Simulation summary

PET-OMat-S (machine-learned potential) predicts that FeSnAl (I4mm) has a volume of the unit cell of 96.14 Å³ and a number of formula units Z of 2. r²SCAN gives Al$_3$Pd$_2$Sc$_3$Si (P$\bar{6}$2m, no. 189) a volume of the unit cell of 157.8 Å³ and a number of formula units Z of 1. r²SCAN predicts that Sc6CuAuIn4 (I4/mmm) has a volume of the unit cell of 504.4 Å³ and a number of formula units Z of 2. PET-OMat-S (machine-learned potential) predicts that CuPt-ordered InGaAs2 (R3m) has a volume of the unit cell (hexagonal axes, 12 atoms) of 321.4 Å³. r2SCAN+rVV10 predicts that AgAuI$_6$Tc (R3, no. 146) has a volume of the unit cell (hexagonal axes) of 888.8 Å³ and a number of formula units Z of 3. HSE06 predicts that PdPtScZn (F$\bar{4}$3m, no. 216) has a volume of the unit cell of 255.3 Å³ and a number of atoms in the cell of 16. SevenNet-l3i5 (machine-learned potential) predicts that C$_2$Nb$_2$Sr (P2/m, no. 10) has a volume of the unit cell of 89.69 Å³ and a number of formula units Z of 1. PBE predicts that BeF$_6$Pb$_2$ (C2, no. 5) has a volume of the unit cell of 284.2 Å³, a number of atoms in the cell of 18 and a volume per atom of 15.79 Å³. r2SCAN+rVV10 predicts that Ca4SnPbO8 (P2/m) has a volume of the unit cell (14 atoms) of 185.8 Å³ and a volume per atom of 13.27 Å³. MACE-MPA-0 (machine-learned potential) gives NiRuSi$_2$ (P2$_1$, no. 4) a volume of the unit cell (8 atoms) of 97.38 Å³. SCAN predicts that HgIn2S4 (Fd-3m) has a volume of the unit cell of 1299 Å³ and a number of atoms in the cell of 56. r²SCAN gives SSc$_2$Se (R3m, no. 160) a volume of the unit cell (hexagonal axes) of 228.5 Å³ and a number of formula units Z of 3. r²SCAN predicts that Ga3AlN3P (Ima2) has a volume of the unit cell (Z = 4) of 423.8 Å³. PBEsol gives Co$_2$Fe$_5$Pd (Imm2, no. 44) a volume of the unit cell of 185.9 Å³ and a number of formula units Z of 2. r2SCAN-L gives Au$_2$InNi$_2$Pd (P3m1, no. 156) a volume of the unit cell of 93.27 Å³, a number of atoms in the cell of 6 and a volume per atom of 15.54 Å³. r²SCAN gives Ba6Y2Ti4O17 (P63/mmc) a volume of the unit cell (Z = 2) of 906.5 Å³ and a volume per atom of 15.63 Å³. PET-OMAD-S+D3(BJ) (machine-learned potential) gives LuAgTe2 (P-421m) (remark: doubtful: it relaxed to a cell whose proportions differ from the given one's by over 8%) a volume of the unit cell (8 atoms) of 204.9 Å³. r²SCAN predicts that C$_2$Ca$_3$Hf$_3$Pb$_2$ (P$\bar{4}$m2, no. 115) has a volume of the unit cell of 210.1 Å³, a number of formula units Z of 1 and a volume per atom of 21.01 Å³. HSE06 predicts that IrGe (P63/mmc) has a volume of the unit cell of 64.06 Å³ and a number of atoms in the cell of 4. SevenNet-0 (machine-learned potential) predicts that NiCrO4 (Pnma) has a volume of the unit cell of 305.5 Å³, a number of atoms in the cell of 24 and a volume per atom of 12.73 Å³. PBE predicts that BW (Fm$\bar{3}$m, no. 225) has a volume of the unit cell of 89.28 Å³ and a number of formula units Z of 4. r²SCAN predicts that NaCd2GaSeS3 (Cm) has a volume of the unit cell (16 atoms) of 400.6 Å³. HSE06 predicts that Rb2AgLuI6 (Fm-3m) has a volume of the unit cell (Z = 4) of 1732 Å³. PBEsol+D3 predicts that KLi2As (Pmmn) has a volume of the unit cell of 176.1 Å³ and a number of atoms in the cell of 8.